formula & space group & method & avg. Bader vol. (Mn) [Å^3] & avg. Bader vol. (Ru) [Å^3] & avg. Bader vol. (Pt) [Å^3] \\
\hline
Mn$_3$Pt$_{12}$Ru & P4/mmm & DFT (r2SCAN) & 9.6 & 13.2 & 16.5 \\